First-principles data

PET-MAD-S 1.6 (machine-learned potential) predicts that trigonal Cd4 S1 Se2 Te1 (P3m1) has a unit cell volume (16 atoms) of 470.3 Å³. DFT (LDA) predicts that tetragonal ordered HgS0.6Se0.4 (I-4m2) has a unit cell volume of 521.8 Å³, a number of atoms in the cell of 20 and a volume per atom of 26.09 Å³. DFT-r2SCAN predicts that orthorhombic Sb4 Sc5 Se1 (Immm) has a unit cell volume of 489.0 Å³, a number of atoms in the cell of 20 and a volume per atom of 24.45 Å³. DFT-r2SCAN predicts that orthorhombic Hf1 Mg1 N2 (Pnma) has a unit cell volume of 207.8 Å³ and a number of atoms in the cell of 16. non-SCC DFTB (tight binding) predicts that moganite (silica) (C2/c) has a unit cell volume (36 atoms) of 451.8 Å³. MS0 gives hexagonal Pt1 Sc6 Se2 (P-62m) a unit cell volume of 184.0 Å³ and a number of formula units Z of 1. DFT-PBEsol predicts that tetragonal Mo1 Sb2 Ti1 Zr2 (P-4m2) has a unit cell volume of 117.7 Å³ and a number of formula units Z of 1. optB86b-vdW gives Li(NH3)I (Cmc21) a unit cell volume (24 atoms) of 384.2 Å³. SevenNet-0 (machine-learned potential) predicts that cubic Na4 Nb1 O12 Ta3 (Im-3m) has a unit cell volume of 507.7 Å³ and a number of atoms in the cell of 40. r²SCAN+rVV10 gives orthorhombic As1 Cs1 Mn4 Te3 (Amm2) a unit cell volume (18 atoms) of 593.1 Å³. DFT-PBEsol predicts that trigonal Li1 O6 Pb2 Sc1 (P-31m) has a unit cell volume of 126.4 Å³ and a number of formula units Z of 1. PET-OMAD-S (machine-learned potential) predicts that orthorhombic Ge6 Nb1 Ti2 (C222) has a unit cell volume of 281.1 Å³ and a number of atoms in the cell of 18.